DFT results

| crystal | symmetry | method | result |
|---|---|---|---|
| TaS2 | R-3m | r2SCAN+rVV10 | unit cell volume (hexagonal axes) 179.0 Å³; number of atoms in the cell 9; volume per atom 19.89 Å³ |
| AlGaCu2O4 | P-3m1, trigonal | DFT (LDA) | unit cell volume 81.40 Å³; number of formula units Z 1 |
| Cr2WNbN2 | P4/nmm, tetragonal | DFT (LDA) | unit cell volume 126.7 Å³; number of atoms in the cell 12 |
| CsLu3O5 | Pnma | r2SCANh | unit cell volume (Z = 4) 594.4 Å³; volume per atom 16.51 Å³ |
| Fe2O(SO4)2 | Cmce | r2SCAN+U | unit cell volume (Z = 4) 641.7 Å³ |
| Al2TeSe | P3m1 | r2SCAN+D3(BJ) | unit cell volume 223.8 Å³; number of atoms in the cell 8 |
| AgAlO2 (silver aluminum oxide) | P3m1, trigonal | DFT-PBEsol | unit cell volume 42.55 Å³; number of atoms in the cell 4 |
| IrSrBa2 | Immm, orthorhombic | DFT (r2SCAN) | unit cell volume (8 atoms) 374.7 Å³; volume per atom 46.84 Å³ |
| SrGaPO | P3m1 | TM | unit cell volume 77.69 Å³; number of atoms in the cell 4 |
| CoW4B | I422, tetragonal | DFT (r2SCAN) | unit cell volume (Z = 2) 158.4 Å³ |
| HgZnSiTe4 | I-4 | r2SCAN+rVV10 | unit cell volume 429.7 Å³; number of atoms in the cell 14 |
| B4AlP3As2 | Imm2, orthorhombic | PET-OMAD-S (machine-learned potential) | unit cell volume (20 atoms) 279.1 Å³ |